Computed values

Ti2PdPt (Cmmm)
functional: r2SCAN
worst-axis ρ0λ: 11.0 ×10⁻¹⁶ Ω m²

Y2NiSi3 (#69)
functional: r2SCAN
worst-axis ρ0λ: 21.5 ×10⁻¹⁶ Ω m²

Pd6AuIn5 (#71)
functional: r2SCAN
worst-axis ρ0λ: 10.9 ×10⁻¹⁶ Ω m²

Hf2Zr3Si4 (P21/c)
functional: r2SCAN
worst-axis ρ0λ: 25.5 ×10⁻¹⁶ Ω m²

BaMgPd2Ga2 (#164)
functional: r2SCAN
worst-axis ρ0λ: 50.4 ×10⁻¹⁶ Ω m²

LaMg2GaN (#63)
functional: r2SCAN
worst-axis ρ0λ: 354 ×10⁻¹⁶ Ω m²

LaScGe3 (#194)
functional: r2SCAN
worst-axis ρ0λ: 27.2 ×10⁻¹⁶ Ω m²
transport spin polarization: -27 %

Y2RhAu (#123)
functional: r2SCAN
worst-axis ρ0λ: 11.0 ×10⁻¹⁶ Ω m²

Ni9Sn2Ge (#123)
functional: r2SCAN
worst-axis ρ0λ: 40.9 ×10⁻¹⁶ Ω m²
transport spin polarization: 14 %

Ni6ZnIn (#123)
functional: r2SCAN
worst-axis ρ0λ: 10.6 ×10⁻¹⁶ Ω m²
transport spin polarization: 18 %

Y6Ag2Al (Immm)
functional: r2SCAN
worst-axis ρ0λ: 40.5 ×10⁻¹⁶ Ω m²
transport spin polarization: -5 %

Mg3IrPd2In3 (#189)
functional: r2SCAN
worst-axis ρ0λ: 16.2 ×10⁻¹⁶ Ω m²

Y3S4 (#139)
functional: r2SCAN
worst-axis ρ0λ: 35.1 ×10⁻¹⁶ Ω m²

Co8NiSi4B2 (I-42m)
functional: r2SCAN
worst-axis ρ0λ: 35.4 ×10⁻¹⁶ Ω m²
transport spin polarization: 61 %

TiMnPd14 (#123)
functional: r2SCAN
worst-axis ρ0λ: 13.4 ×10⁻¹⁶ Ω m²
transport spin polarization: 2 %

Ti2Zn3Ga3 (#47)
functional: r2SCAN
worst-axis ρ0λ: 16.9 ×10⁻¹⁶ Ω m²

Sr2Au2Zn (#71)
functional: r2SCAN
worst-axis ρ0λ: 25.4 ×10⁻¹⁶ Ω m²

BaSr2Al4 (#71)
functional: r2SCAN
worst-axis ρ0λ: 42.2 ×10⁻¹⁶ Ω m²

V3CoRh2 (#65)
functional: r2SCAN
worst-axis ρ0λ: 16.3 ×10⁻¹⁶ Ω m²

Hf4MoIr3 (#139)
functional: r2SCAN
worst-axis ρ0λ: 30.8 ×10⁻¹⁶ Ω m²

Fe2MnAl (#71)
functional: r2SCAN
worst-axis ρ0λ: 60.1 ×10⁻¹⁶ Ω m²

SrCuS2 (#129)
functional: r2SCAN
worst-axis ρ0λ: 150 ×10⁻¹⁶ Ω m²

Dy3Cu4Si4 (#71)
functional: r2SCAN
worst-axis ρ0λ: 49.0 ×10⁻¹⁶ Ω m²

SbTe3 (#123)
functional: r²SCAN+rVV10
worst-axis ρ0λ: 8.11 ×10⁻¹⁶ Ω m²